Simulation summary

PET-MAD-S 1.6 (machine-learned potential) predicts that Hf2Nb2Si3 [C2/m, #12] has a volume of the conventional unit cell of 247.5 Å³ and a number of atoms in the cell of 14.
PET-MAD-S 1.6 (machine-learned potential) gives NbAuGa [P6_3/mmc, #194] a unit-cell volume (6 atoms) of 100.2 Å³ and a volume per atom of 16.70 Å³.
GGA-PBEsol predicts that HfV3C4 [Pmm2] has a unit cell volume (Z = 1) of 96.65 Å³.
PET-OMat-S (machine-learned potential) gives In6As5Sb [Cm] a cell volume of 738.9 Å³, a number of atoms in the cell of 24 and a volume per atom of 30.79 Å³.
r²SCAN gives PrCo3Cu2 [P6/mmm, #191] a unit-cell volume (6 atoms) of 88.56 Å³.
HSE gives CdSnPAs [R3m, #160] a unit cell volume (hexagonal axes) of 326.4 Å³ and a number of formula units Z of 3.
GGA-PBEsol gives MnPd2 [Pnma, #62] a unit cell volume of 170.6 Å³, a number of formula units Z of 4 and a volume per atom of 14.21 Å³.
optPBE-vdW gives CaPbF4 [P4/mmm, #123] a conventional cell volume (Z = 1) of 95.49 Å³.
MS1 predicts that Cu3NbO4 [I-42m, #121] has a unit cell volume (16 atoms) of 199.7 Å³ and a volume per atom of 12.48 Å³.
HSE predicts that Zn10Pd3O16 [Pmmm, #47] has a unit-cell volume of 312.9 Å³ and a number of formula units Z of 1.
r2SCAN+rVV10 gives ScTaPt2Sn2 [I-42d] a unit-cell volume (Z = 4) of 493.0 Å³.
MACE-MPA-0 (machine-learned potential) gives PbCuS2 [P4/mmm, #123] a volume of the unit cell of 83.55 Å³ and a number of formula units Z of 1.